Ge4C, (11-20) thin film, ~7 Å thick ({110} of the parent cubic lattice), outermost Ge replaced by Sn
functional: LDA
remark: doubtful
DOS within ~0.2 eV of E_F: 0.341 states/eV per atom

Cu(NH3)2Br (C2/c)
functional: r2SCAN+rVV10
F_vib including zero-point energy at 50 K: 215 meV per atom
F_vib including zero-point energy at 100 K: 212 meV per atom
F_vib including zero-point energy at 200 K: 202 meV per atom
F_vib including zero-point energy at 298 K: 186 meV per atom
F_vib including zero-point energy at 600 K: 115 meV per atom
F_vib including zero-point energy at 1000 K: -17 meV per atom

MgAl2SiN4 (Pmn2_1)
functional: a fit to the RPA's screening (on r2SCAN's bands)
range-separation parameter: 1.39 Å⁻¹

Cd4ZnS5 (R3m), (11-20) surface, ending in Cd4ZnS5 over Cd4ZnS5, from the bulk band edges
functional: HSE06
surface electron affinity: 4.32 eV

CoGa4Al (I4/mcm)
functional: r2SCAN
net spin moment: 0.00 Bohr magnetons per atom

HgUI6 (P-1)
functional: r2SCAN+rVV10
calculated E_g (direct): 1.04 eV
calculated band gap with SOC: 0.86 eV

Mg4Se3S (Pmn2_1), at T = 300 K
functional: r2SCAN+rVV10
lattice heat conductivity: 11 W/(m K)
isotopically pure lattice thermal conductivity: 12 W/(m K)
lattice thermal conductivity including grain-boundary scattering (100 nm grains): 5.5 W/(m K)
lattice thermal diffusivity: 7.6 mm²/s
constant-volume heat capacity: 1.50 MJ/(m³ K)
anharmonic linewidth/frequency (heat-capacity-weighted, %): 0.85

K2Ni(CO3)2·4H2O (P2_1/c)
functional: HSE06
calculated E_gap: 5.82 eV

Co2Pd2O7 (Fd-3m)
functional: r2SCAN+U
V_zz at the Co nucleus: -2.91 ×10²¹ V/m²
Co quadrupolar asymmetry parameter η_Q: 0.00
magnitude of the Co quadrupole coupling constant: 29.5 MHz
highest ν_NQR(Co): 6.33 MHz

RuNiGaSi (Pmmm)
functional: HSE06
cell volume per atom: 12.2 Å³ per atom

K4CrBr6 (C2/c)
functional: r2SCAN+U+rVV10
cell volume per atom: 31.6 Å³ per atom

Y8P3NSe3 (R-3m)
functional: r2SCAN
mean ε2 over 800–2500 nm (interband only, no Drude term): 12

delafossite AgScO2 (R-3m), O self-interstitial (O_i), host decomposition products as atomic reservoirs
functional: r2SCAN with HSE06 band edges
formation energy (E_F = E_g/2): 1.92 eV

GeHfO3 (R3m), vanadium incorporated on the Hf sublattice, 1 out of 9
functional: r2SCAN
total spin moment per cell: 1 μ_B
largest on-site spin moment: 0.971 μ_B

Hf4AlC3 (P6_3/mmc)
functional: r2SCAN
ρ × λ (worst axis): 79.5 ×10⁻¹⁶ Ω m²

NbMn2Pd9 (P4/mmm)
functional: r2SCAN
bulk modulus B_0: 173 GPa

Ba3MgRe2N6 (P-3m1)
functional: r2SCAN
hole eff. mass (ab plane): 0.99 m_0

antifluorite Sr2Si
functional: r2SCAN
band-gap shift per unit pressure: -44.7 meV/GPa
calculated volume deformation potential of the band gap a_V: 1.38 eV
calculated hydrostatic deformation potential of the lowest direct gap (dE/d ln V): 1.38 eV
bulk modulus of elasticity: 30.9 GPa

non-crystalline As5Te50Se45
functional: r2SCAN+rVV10
remark: a learned potential made the glass
mass density: 5.17 g/cc

CdSn4Se5 (I4/m), -1.5% equibiaxial strain in (001)
functional: optB88-vdW
calculated E_gap: 0.00 eV

Cu2ZnO4 (I4_1/amd)
functional: r2SCAN
density of states effective mass for electrons: 6.7 m_0
effective density of states for electrons at room temperature: 4.4e+20 cm⁻³
energy difference between the first and second conduction bands: 0.00 eV
hole effective mass: 3.2 m_0
valence band DOS mass: 9.4 m_0
N_v at room temperature: 7.2e+20 cm⁻³

AmCl3 (P6_3/m)
functional: r2SCAN shifted to the HSE06 gap
calculated excess of the optical onset over the energy gap: 0.08 eV
energy at which direct absorption first reaches 10 per micrometre: 2.84 eV
absorption coefficient at 589 nm from direct transitions: 0.00 per μm
ideal solar cell efficiency for a 0.5 μm thick absorber with direct absorption only: 7.1 %

MgBi2 (C2/m)
functional: r2SCAN+rVV10
ΔE_f: -0.05 eV/atom

Y2PbSnO6 (R-3)
functional: PBEsol
static dielectric constant ε_0: 19.4

Ba5Ta4O15 (P-3m1)
functional: revPBE
ΔE_f: -2.86 eV/atom

HfNbB3 (Cmcm)
functional: r2SCAN
net spin moment: 0.00 Bohr magnetons per atom

K2SO3 (P-3m1)
functional: r2SCAN
splitting of the top two valence bands: 0.03 eV

Rb2SrOs2O7 (I4/mmm)
functional: r2SCAN
mean Bader atomic volume of rubidium: 23.2 Å^3
mean Bader atomic volume of strontium: 15.3 Å^3
mean Bader atomic volume of osmium: 10.6 Å^3
mean Bader atomic volume of oxygen: 12.6 Å^3

Lu2Y2GaN5 (R-3m)
functional: SevenNet-l3i5 (machine-learned potential)
lowest zone-centre optic mode frequency (negative when imaginary): 58.79 1/cm

Li10ZnAgCu2 (C2)
functional: r2SCAN
ρ: 2.835 g/cc
⟨d_NN⟩: 2.638 Å
lattice parameter a: 4.912 Å
lattice constant b: 19.62 Å
cell parameter along the c axis: 4.911 Å
cell angle beta (conventional cell): 113.8 degrees

ThCo (Cmcm)
functional: r2SCAN
ρ (I ∥ a) at room temperature: 14 micro-ohm cm
ρ_b(300 K): 32 micro-ohm cm
electrical resistivity along the c axis at room temperature: 15 micro-ohm cm

hexagonal AlTi4N3 (0001) deposited on tetragonal LaCuOSe (101)
functional: r2SCAN+rVV10
shortest interfacial contact distance: 2.03 Å
interface dipole: 1.73 eV